When Lu4CO3 (space group Pm-3m) is calculated with HSE, the volume of the unit cell is 106.8 Å³ and the number of formula units Z is 1.
When Ga3 N2 (space group #164) is calculated with r²SCAN, the volume of the unit cell is 130.5 Å³ and the number of formula units Z is 2.
We ran r²SCAN on N3 Sc1 Zr2 (space group #71) and found that its volume of the unit cell is 141.7 Å³ and its number of atoms in the cell is 12.
We ran DFT-LDA on L10 NiFe and found that its volume of the unit cell (Z = 1) is 20.94 Å³ and its volume per atom is 10.47 Å³.